Computed values

* V (space group #229): MEAM (force field) cell volume V 27.00 Å³, number of atoms in the cell 2